Simulation summary

Q: What does DFT-r2SCAN give for tetragonal TaNb2 [I4/mmm]?
A: The shear modulus is 40.7 GPa, the E-modulus is 114 GPa, the Poisson's ratio (μ) is 0.40, the ρ is 11.3 g/cm3, the B is 185 GPa and the universal anisotropy factor AU is 0.64.

Task: estimate the r2SCAN with HSE06 band edges result for the Cl(O) defect in triclinic In2O(PO4) [P-1] (site multiplicity 2, Wyckoff letter i, coordinates 0.26, 0.99, 0.04) (remark: further charges may be stable).
Answer: N_unpaired (q = +1) 0.00 and N_unpaired (q = 0) 1